{"compound": "C9H8ClNO3", "space_group": "P-1", "system": "at 1.5 GPa", "method": "HSE06+D3", "remark": "doubtful", "hole mass (harmonic mean over directions) [m_e]": 4.575}
{"compound": "C8H18N2Te4", "space_group": "No. 12", "system": "under 0.5 GPa pressure", "method": "rev-vdW-DF2", "hole mass (harmonic mean over directions) [m_e]": 2.331}
{"compound": "HfS3Se3Sn2", "space_group": "No. 146", "method": "r2SCAN+D3(BJ)", "remark": "doubtful: two programs disagree under rVV10", "hole mass (harmonic mean over directions) [m_e]": 0.469}
{"compound": "ordered Cs0.25Rb0.25K0.5CaSb", "space_group": "No. 107", "method": "vdW-DF2", "hole mass (harmonic mean over directions) [m_e]": 2.913, "energy of mixing from RbKCa2Sb2 and CsKCa2Sb2 in the P4mm structure [meV/atom]": 0.763}
{"compound": "C2N2Se3", "space_group": "Pnma", "system": "at 3 GPa", "method": "r2SCAN+D4", "remark": "doubtful", "hole mass (harmonic mean over directions) [m_e]": 1.738}
{"compound": "barium aluminum tantalate", "space_group": "No. 225", "method": "LMBJ", "remark": "doubtful", "hole mass (harmonic mean over directions) [m_e]": 1.415}
{"compound": "CdN2W", "space_group": "No. 194", "system": "constrained to the ZnWN2 lattice", "method": "DFT-r2SCAN", "hole mass (harmonic mean over directions) [m_e]": 0.757, "shear modulus (Hill average) [GPa]": 175.5, "Young's modulus (Hill average) [GPa]": 467.8, "elastic constant C11 [GPa]": 693.7, "elastic constant C12 [GPa]": 349.5}
{"compound": "LuSc2InN4", "space_group": "P2/m", "method": "DFT-PBEsol", "hole mass (harmonic mean over directions) [m_e]": 0.345, "shear modulus (Hill average) [GPa]": 132.6, "Young's modulus (Hill average) [GPa]": 324.5, "Poisson's ratio (Hill average)": 0.224, "longitudinal speed of sound in a polycrystal [km/s]": 7.042}